Computed values

orthorhombic BaSe3V in Cmc21; r2SCAN+rVV10; Ba 5d contribution to N(EF) in states per eV per Ba atom 0.009; V 3d contribution to N(EF) in states per eV per V atom 0.11; Se 4p contribution to N(EF) in states per eV per Se atom 0.029
orthorhombic Al4GaP5 in Imm2, point defect Mg_Ga; r2SCAN with HSE06 band edges (remark: further charges may be stable); unpaired electron number in the q = 0 state 1; unpaired electron number in the q = -1 state 0.00
triclinic C14H11BrClNO in P-1; r2SCAN+rVV10 shifted to the HSE06 gap; calculated optical absorption onset relative to Eg 0.00 eV; direct-transition absorption onset at α = 10 × 10⁴ cm⁻¹ 2.93 eV; coefficient of direct absorption for 589 nm light 0.00 per μm; maximum theoretical PV efficiency for a 0.5-micrometer-thick absorber (direct absorption only) 5.5 %
Bi2FeCrO6 in P21; r2SCAN meta-GGA; ρ 8.60 g/cm^3; energy above the convex hull of competing phases 29 meV/atom; cohesive energy per atom 4.62 eV/atom
Li2AgAuHfS4 in I222; DFT (PBEsol); electron band mass 0.33 m₀
orthorhombic Ag2In9La3 in Immm; r2SCAN meta-GGA; absorption cross section per particle volume (C_abs/V) for a small sphere immersed in water, 400 to 700 nm 13 μm²/μm³; absorption cross section per particle volume (C_abs/V) for a small sphere immersed in water, 700 to 1350 nm 4.3 μm²/μm³
tetragonal MgPdPt4Sb in P4/mmm; MVS; D(E) averaged from about 0.4 eV below to about 0.4 eV above EF 0.347 states/eV per atom
orthorhombic FeGeLi2O4 in Pmn21; r2SCAN+U; nearest-neighbour Ge–O distance 1.76 angstrom; nearest-neighbour Li–O distance 1.95 angstrom; nearest-neighbour Fe–O distance 1.99 angstrom